Calculated properties

tetragonal Ca2RhN2 in I4/mmm; DFT (LDA); unit cell volume (Z = 2): 148.9 Å³
trigonal ReMoS3Se in P3m1; PBE+D3(BJ); unit cell volume: 104.9 Å³; number of atoms in the cell: 6; volume per atom: 17.48 Å³
Al2PAs in I-42d; GFN1-xTB (tight binding); conventional cell volume: 343.0 Å³; number of formula units Z: 4
orthorhombic KCN in Pmmn; PET-MAD (a learned potential that was trained on r2SCAN), at its own relaxed structure and not DFT's; volume of the unit cell: 136.9 Å³; number of atoms in the cell: 6
HfTi3O8 in Immm; DFT-PBEsol; volume of the conventional unit cell: 260.3 Å³; number of formula units Z: 2
orthorhombic MgGa2PbN4 in Pmm2; PET-MAD-S 1.6 (machine-learned potential); conventional cell volume (Z = 1): 106.1 Å³
tetragonal BaLi2Se2 in I4/mmm; PET-OMAD-S (machine-learned potential); unit cell volume: 223.5 Å³; number of atoms in the cell: 10; volume per atom: 22.35 Å³
BaAuInAs2 in P3m1; optB88-vdW; volume of the unit cell: 145.2 Å³; number of formula units Z: 1; volume per atom: 29.04 Å³
rhombohedral NaNi(NO3)2 in R-3; r2SCAN+U; cell volume (hexagonal axes): 315.9 Å³; number of atoms in the cell: 30; volume per atom: 10.53 Å³
orthorhombic TiAl3 in Cmmm; DFT-PBE; volume of the unit cell: 130.1 Å³; number of atoms in the cell: 8
rhombohedral Mg2InOsO6 in R3; DFT-r2SCAN; unit-cell volume (hexagonal axes, Z = 3): 331.2 Å³
rhombohedral Ag4Sn in R-3m; r2SCAN+rVV10; cell volume (hexagonal axes, 15 atoms): 280.2 Å³
orthorhombic Fe2O3 in Pbca; r2SCAN+U; unit cell volume (Z = 8): 400.4 Å³
cubic perovskite CsCaF3 in Pm-3m; DFT (LDA); volume of the unit cell: 86.91 Å³; number of atoms in the cell: 5
C10H8Br2Cl2N2Pd in P-1; rVV10; cell volume V (25 atoms): 342.5 Å³; volume per atom: 13.70 Å³
orthorhombic Pr3Co4Al4 in Cmcm; DFT-PBE; unit cell volume: 834.7 Å³; number of formula units Z: 4; volume per atom: 18.97 Å³
rhombohedral LaPt5 in R3m; DFT-PBEsol; unit-cell volume (hexagonal axes, Z = 3): 319.2 Å³
orthorhombic HfNb3O8 in Pmmm; DFT-PBEsol; unit-cell volume: 142.4 Å³; number of formula units Z: 1
orthorhombic YMn3Fe4O12 in Immm; PBE+U; unit cell volume: 425.2 Å³; number of formula units Z: 2; volume per atom: 10.63 Å³
Sr2InSi in Amm2; r2SCAN-L; cell volume V (8 atoms): 255.0 Å³
cubic Cd2PdIn in F-43m; DFT-PBEsol; volume of the conventional unit cell (Z = 4): 300.0 Å³
rhombohedral Hf3CoAu5 in R-3; DFT-PBE; cell volume (hexagonal axes): 983.9 Å³; number of formula units Z: 6; volume per atom: 18.22 Å³
ZrCu4Al in F-43m; DFT (LDA); volume of the unit cell: 317.2 Å³; number of formula units Z: 4
orthorhombic Rb2BiH in Pnma; DFT-r2SCAN; volume of the conventional unit cell: 709.4 Å³; number of atoms in the cell: 16; volume per atom: 44.34 Å³